| formula | space group | case | functional | remark | result |
|---|---|---|---|---|---|
| calcium palladium aluminum germanide (CaPdAl2Ge) | I4mm, No. 107 | - | optB86b-vdW | - | mean density of states in a window of roughly ±0.2 eV centred on EF 0.257 states/eV per atom |
| titanium iridium ruthenium germanide (TiIrRuGe) | I-4m2, No. 119 | - | DFT (r2SCAN) | without LO-TO splitting | highest phonon wavenumber at q = 0 (without LO–TO splitting) 262 cm⁻¹ |
| silver palladium indium oxide (AgPdInO4) | Imma, No. 74 | - | hybrid DFT (HSE06) | - | calculated Eg 1.3 eV |
| Mg-Ti-Ir-Al compound MgTiIrAl | F-43m, No. 216 | (111) facet, terminated by half a plane of Mg, with Ti beneath, from the bulk band edges | DFT (r2SCAN) | - | surface IP 3.8 eV |